Calculated properties

Compound	Symmetry	Theory	Bulk modulus K [GPa]
NiCuAl3	P3m1	DFT (PBEsol)	130
hexagonal NaSrP	No. 189	r2SCAN meta-GGA	41